Calculated properties

Within r2SCAN meta-GGA, a dilute W solute in Si16WZr15 (No. 8) is found to have an enthalpy of solution of the dopant of 0.67 eV, a dopant solution enthalpy ΔH_sol at the solid solubility limit of 1.19 eV, a solute misfit volume ΔV of -9.2 Å³ and a binding energy of the impurity-vacancy pair of 0.38 eV.